DFT results

Au₂TiHf (space group P4mm) by DFT (r2SCAN) -> states at Fermi level with spin-orbit coupling 0.49 per eV per atom
CaPdPtIn5 (space group Imm2) by DFT (r2SCAN) -> states at Fermi level with spin-orbit coupling 0.30 per eV per atom
L12 Pt₃Cr by DFT (r2SCAN) -> states at Fermi level with spin-orbit coupling 1.21 per eV per atom, cohesive energy with spin-orbit coupling 5.05 eV/atom
BaBiO3 (space group Pm-3m) by DFT (r2SCAN) -> states at Fermi level with spin-orbit coupling 0.16 per eV per atom
La2SnGe2 (space group P4/mbm) by DFT (r2SCAN) -> states at Fermi level with spin-orbit coupling 0.43 per eV per atom
NiPt4CuGa2 (space group P4/mmm) by DFT (r2SCAN) -> states at Fermi level with spin-orbit coupling 0.47 per eV per atom
ScZrTe (space group P4/nmm) by DFT (r2SCAN) -> states at Fermi level with spin-orbit coupling 0.65 per eV per atom
SnBi₂Ag₃Te₆ (space group C2/m) by r2SCAN+rVV10 -> states at Fermi level with spin-orbit coupling 0.20 per eV per atom
Cu₂PbRbF₈ (space group I4̄) by DFT (r2SCAN) -> states at Fermi level with spin-orbit coupling 0.13 per eV per atom
IrBa₃K₃O₈ (space group R3̄m) by DFT (r2SCAN) -> states at Fermi level with spin-orbit coupling 0.57 per eV per atom
TaAlGe (space group C2/c) by DFT (r2SCAN) -> states at Fermi level with spin-orbit coupling 0.29 per eV per atom
Pt₇Ni₄Fe (space group P1̄) by DFT (r2SCAN) -> states at Fermi level with spin-orbit coupling 0.87 per eV per atom, cohesive energy with spin-orbit coupling 5.04 eV/atom
Ba6Pt2CuBr3 (space group C2/m) by r2SCAN+rVV10 -> states at Fermi level with spin-orbit coupling 0.68 per eV per atom
IrSrGe (space group P6₃/mmc) by DFT (r2SCAN) -> states at Fermi level with spin-orbit coupling 0.69 per eV per atom
AuAg₇F₁₂ (space group Immm) by DFT (r2SCAN) -> states at Fermi level with spin-orbit coupling 0.22 per eV per atom
AuSmGe (space group P6₃mc) by DFT (r2SCAN) -> states at Fermi level with spin-orbit coupling 0.21 per eV per atom